Simulation summary

Ta<sub>2</sub>VO<sub>6</sub> in #12 was studied in r²SCAN+U, where its unit cell volume (18 atoms) equals 225.9 Å³.
Cu<sub>2</sub>In in #63 was studied in PBEsol, where its unit cell volume (12 atoms) equals 176.7 Å³ and its volume per atom equals 14.72 Å³.
RbV<sub>2</sub>Te<sub>2</sub> in #123 was studied in r²SCAN+rVV10, where its unit cell volume (Z = 1) equals 136.5 Å³ and its volume per atom equals 27.31 Å³.
RhPd<sub>4</sub>Zn<sub>5</sub> in #123 was studied in PET-OMAD-S (machine-learned potential), where its unit cell volume (Z = 1) equals 135.5 Å³ and its volume per atom equals 13.55 Å³.
Within HSEsol, Cs<sub>2</sub>MnF<sub>4</sub> in #139 is found to have a unit cell volume of 267.7 Å³, a number of formula units Z of 2 and a volume per atom of 19.12 Å³.
BaAlSiH in #156 was studied in r²SCAN+rVV10, where its unit cell volume (Z = 1) equals 83.88 Å³.
FrAg<sub>3</sub>S<sub>2</sub> in #12 was studied in r2SCAN, where its unit cell volume (12 atoms) equals 389.8 Å³.
rhombohedral AgTaO<sub>3</sub> in #161 was studied in vdW-DF-C09, where its unit cell volume (hexagonal axes) equals 362.0 Å³ and its number of atoms in the cell equals 30.
YAcSeS2 in Pnma was studied in r²SCAN+D4, where its unit cell volume equals 507.8 Å³ and its number of formula units Z equals 4.
Within r2SCAN, antiperovskite La<sub>3</sub>AlN is found to have a unit cell volume of 132.3 Å³ and a number of formula units Z of 1.
Within mBEEF, CuGaSiO4 in Imma is found to have a unit cell volume of 274.9 Å³ and a number of formula units Z of 4.
Within MACE-MPA-0 (machine-learned potential), MnFeS<sub>3</sub> in #11 is found to have a unit cell volume of 155.6 Å³ and a number of formula units Z of 2.
Ni<sub>2</sub>Ga<sub>3</sub>Bi in #166 was studied in r2SCAN, where its unit cell volume (hexagonal axes, 36 atoms) equals 637.6 Å³.
TiCoRuGa in #216 was studied in r2SCAN, where its unit cell volume equals 207.5 Å³ and its number of formula units Z equals 4.
Cd<sub>2</sub>AuZn<sub>3</sub> in #166 was studied in r2SCAN, where its unit cell volume (hexagonal axes) equals 307.5 Å³ and its number of formula units Z equals 3.
Fe<sub>2</sub>HfGe in #225 was studied in r2SCAN, where its unit cell volume (16 atoms) equals 209.4 Å³.
Within HSE06, CuAuZnGeTe<sub>4</sub> in #82 is found to have a unit cell volume of 460.5 Å³ and a number of formula units Z of 2.
Within PBEsol, RbClF<sub>2</sub> in #12 is found to have a unit cell volume of 198.2 Å³ and a number of formula units Z of 2.
Within SevenNet-0 (machine-learned potential), Hf<sub>3</sub>TiO<sub>2</sub> in #12 is found to have a unit cell volume of 356.5 Å³, a number of atoms in the cell of 24 and a volume per atom of 14.85 Å³.
Within PBEsol, wurtzite InN is found to have a unit cell volume of 61.99 Å³ and a number of atoms in the cell of 4.
Within r2SCAN, Fe<sub>2</sub>Zn<sub>5</sub> in #127 is found to have a unit cell volume (Z = 2) of 194.0 Å³ and a volume per atom of 13.86 Å³.
TaCo2Al in P4/mmm was studied in LDA, where its unit cell volume equals 48.65 Å³ and its number of atoms in the cell equals 4.
Hf2CN in P4/mmm was studied in r2SCAN, where its unit cell volume (Z = 1) equals 48.12 Å³.
Within SCAN+rVV10, LaPdGa in #187 is found to have a unit cell volume (3 atoms) of 67.43 Å³ and a volume per atom of 22.48 Å³.